Calculated properties

According to r2SCAN meta-GGA, Mn3CdS4 (No. 121) has a magnetisation with spins free to turn of 0.02 T and a net moment per magnetic atom with spins free to turn of 0.12 μB.
According to r²SCAN+U, WMn3O6 (No. 146) has a magnetisation with spins free to turn of 0.00 T and a net moment per magnetic atom with spins free to turn of 0.00 μB.